First-principles data

| Compound | Symmetry | System | Theory | Remark | Result |
|---|---|---|---|---|---|
| tetragonal LaBi2Cu2O4S2 | I4/mmm | - | r2SCAN+rVV10 | metallic, and in good metals electrons carry most of the heat | B/G ratio 2.17; longitudinal sound velocity 4.11 km/s; v_t 2.19 km/s; Debye-averaged speed of sound 2.45 km/s; Debye temperature 286 K; glass limit of κ_lat 0.73 W m-1 K-1 |
| monoclinic MgZn2Te3 | Cc | - | r2SCAN | - | volume per atom 30.3 Å^3/atom |
| tetragonal Zr2PdGa8 | P4/mmm | - | r2SCAN | - | real part of the dielectric constant at a wavelength of 633 nm -2.6; absorptive part ε_2 of the complex permittivity for 633 nm light 21 |
| orthorhombic AgMg2GaS4 | Pmn21 | temperature: 300 | r2SCAN | - | c-axis κ_lat at 300 K from first-principles Boltzmann transport (r²SCAN) 2.80 W m-1 K-1 |